Crystal, Space group, Case, Method, Remark, Result
LiLa₂O₃H, Immm, "(010) surface plane, 9.3 Å thin film", PBEsol, -, E_surf 1.07 J/m^2
C14H20O2, P21/c, -, r2SCAN+rVV10, -, d_NN(C–H) 1.08 Å; d_NN(C–O) 1.23 Å; smallest carbon–carbon separation d_min 1.35 Å
a-Zr₂₇.₆Hf₈.₃O₄₈.₇N₁₅.₄, -, -, r2SCAN with HSE06's shift, a learned potential made the glass, calculated Tauc bandgap E_g 3.642 eV; index of refraction at 633 nm 2.385
Ni(ClO4)2, R-3, -, r2SCAN+rVV10, -, average on-site force constant of Ni 187 N/m; average on-site force constant of Cl 1298 N/m; average on-site force constant of O 355 N/m